Calculated properties

Q: What does r2SCAN meta-GGA give for La5ZnAl4 (P4/mmm)?
A: The volume of the unit cell is 275.2 Å³, the number of atoms in the cell is 10 and the volume per atom is 27.52 Å³.

Q: What does GGA-PBEsol give for hexagonal TiAl (P63/mmc, No. 194)?
A: The volume of the unit cell (4 atoms) is 65.20 Å³.

Task: estimate the r2SCAN meta-GGA result for TaNbP2 (Pmm2).
Answer: volume of the unit cell 126.7 Å³ and number of formula units Z 2

Task: estimate the r²SCAN+rVV10 result for monoclinic Ti2N2ClF (P21/m, No. 11).
Answer: volume of the unit cell 177.6 Å³ and number of atoms in the cell 12

Q: What does r2SCAN meta-GGA give for BeSiSb2 (P-4m2)?
A: The volume of the unit cell is 98.16 Å³, the number of atoms in the cell is 4 and the volume per atom is 24.54 Å³.

Q: What does HSEsol give for chalcopyrite CuGaS2 (I-42d)?
A: The volume of the unit cell (Z = 4) is 292.0 Å³ and the volume per atom is 18.25 Å³.

Task: estimate the r2SCAN meta-GGA result for B2 CdTm.
Answer: volume of the unit cell 51.81 Å³ and number of formula units Z 1

Q: What does r2SCAN meta-GGA give for triclinic ZnHgCd2Te4 (P1, No. 1)?
A: The volume of the unit cell (8 atoms) is 268.3 Å³.

Task: estimate the r2SCAN meta-GGA result for rhombohedral Mg45ScNd12 (R3m, No. 160).
Answer: volume of the unit cell (hexagonal axes) 4503 Å³, number of atoms in the cell 174 and volume per atom 25.88 Å³

Task: estimate the r2SCAN meta-GGA result for tetragonal LaSH (P4/nmm, No. 129).
Answer: volume of the unit cell 109.5 Å³ and number of formula units Z 2

Task: estimate the r2SCAN meta-GGA result for Mg2AgAuO4 (Cmmm).
Answer: volume of the unit cell (Z = 2) 189.0 Å³ and volume per atom 11.81 Å³

Task: estimate the r²SCAN+D3(BJ) result for Hf2SnS2Se4 (P3m1).
Answer: volume of the unit cell (Z = 1) 221.0 Å³ and volume per atom 24.55 Å³

Task: estimate the WC result for hexagonal IrCaP (P-6m2, No. 187).
Answer: volume of the unit cell (3 atoms) 58.29 Å³ and volume per atom 19.43 Å³

Q: What does r2SCAN meta-GGA give for cubic PbFeRu2 (Fm-3m, No. 225)?
A: The volume of the unit cell is 248.0 Å³ and the number of formula units Z is 4.

Task: estimate the HSE06 hybrid DFT result for L12 Ir3V.
Answer: volume of the unit cell 54.45 Å³ and number of formula units Z 1

Q: What does GGA-PBEsol give for trigonal Zn2NaCsP2 (P-3m1, No. 164)?
A: The volume of the unit cell is 139.5 Å³ and the number of atoms in the cell is 6.

Q: What does r²SCANh give for wurtzite MgTe?
A: The volume of the unit cell is 134.6 Å³ and the number of atoms in the cell is 4.

Task: estimate the MACE-MPA-0 (machine-learned potential) result for orthorhombic NiCuBa2Ge6 (Amm2, No. 38).
Answer: volume of the unit cell (20 atoms) 429.7 Å³

Q: What does GGA-PBEsol give for tetragonal Sn2InAg (P4/mmm, No. 123)?
A: The volume of the unit cell (Z = 1) is 94.28 Å³.

Task: estimate the r2SCAN meta-GGA result for monoclinic In2Rb2As2O (C2/m, No. 12).
Answer: volume of the unit cell 389.1 Å³, number of formula units Z 2 and volume per atom 27.79 Å³

Q: What does GGA-PBEsol give for PbGeSi4 (Imm2)?
A: The volume of the unit cell (Z = 2) is 278.1 Å³.

Task: estimate the r2SCAN meta-GGA result for trigonal GaPbSbO6 (P-31c, No. 163).
Answer: volume of the unit cell 211.1 Å³ and number of formula units Z 2

Q: What does r2SCAN meta-GGA give for tetragonal ZnMgO2 (I41/amd, No. 141)?
A: The volume of the unit cell is 152.2 Å³ and the number of formula units Z is 4.

Task: estimate the r²SCAN+U result for monoclinic Ti2Ni7O11 (C2/m, No. 12).
Answer: volume of the unit cell (Z = 2) 395.6 Å³ and volume per atom 9.890 Å³

Q: What does r2SCAN meta-GGA give for monoclinic CrCu2Na2S4 (Cm, No. 8)?
A: The volume of the unit cell is 324.4 Å³ and the number of formula units Z is 2.

Q: What does r2SCAN meta-GGA give for cubic VInAgF6 (F-43m, No. 216)?
A: The volume of the unit cell is 614.9 Å³ and the number of atoms in the cell is 36.

Q: What does r2SCAN meta-GGA give for BiGa2AlN4 (Ama2)?
A: The volume of the unit cell (32 atoms) is 419.1 Å³.

Task: estimate the DFT-LDA result for monoclinic Sn2TiS6 (C2/m, No. 12).
Answer: volume of the unit cell 365.2 Å³ and number of formula units Z 2

Q: What does r2SCAN meta-GGA give for tetragonal Ir2Ni2Y2P3 (I-4m2, No. 119)?
A: The volume of the unit cell is 283.7 Å³ and the number of formula units Z is 2.

Task: estimate the r²SCAN+rVV10 result for monoclinic AuRbSe3 (C2/c, No. 15).
Answer: volume of the unit cell (Z = 4) 592.0 Å³

Task: estimate the vdW-DF-C09 result for tetragonal CdCa2N2 (I4/mmm, No. 139).
Answer: volume of the unit cell (Z = 2) 168.0 Å³ and volume per atom 16.80 Å³

Q: What does CHGNet 0.3.0 (machine-learned potential) give for cubic BiAlSr2O6 (Fm-3m, No. 225)?
A: The volume of the unit cell is 524.7 Å³, the number of atoms in the cell is 40 and the volume per atom is 13.12 Å³.